{"compound": "AlFe6AsN2", "space_group": "I-42m", "method": "GGA-PBE", "cell volume (Z = 2) [Å³]": 210.0, "volume per atom [Å³]": 10.50}
{"compound": "Zr4CoNi", "space_group": "I422", "method": "PET-OMat-S (machine-learned potential)", "cell volume (Z = 2) [Å³]": 221.2}
{"compound": "VTi4N4", "space_group": "I4/m", "method": "r²SCAN", "cell volume (18 atoms) [Å³]": 185.4}
{"compound": "ScAgGaSn", "space_group": "Pmmm", "method": "GGA-PBEsol", "cell volume [Å³]": 75.62, "number of atoms in the cell": 4, "volume per atom [Å³]": 18.90}
{"compound": "AuAgNa2S2", "space_group": "Ibam", "method": "GGA-PBEsol", "cell volume (Z = 4) [Å³]": 566.6, "volume per atom [Å³]": 23.61}
{"compound": "Sr4ZnAu", "space_group": "P4/mmm", "method": "PET-OMat-S (machine-learned potential)", "cell volume [Å³]": 238.7, "number of atoms in the cell": 6}
{"compound": "Ti2Si2O7", "space_group": "C2/m", "method": "r²SCAN", "cell volume (22 atoms) [Å³]": 242.9}
{"compound": "SnRh6Mo", "space_group": "P4/mmm", "method": "PET-OMAD-S (machine-learned potential)", "cell volume (Z = 1) [Å³]": 114.2}